Compound	Symmetry	Case	Method	Result
Ge2Pt2STe	P2_1, #4	P = 5 GPa	r²SCAN	cell volume per atom 18.4 Å^3/atom
LaNiPRhSb	P4/nmm, #129	(0 0 1) surface, a half-occupied layer of Sb termination above La	r²SCAN	work function φ 4.44 eV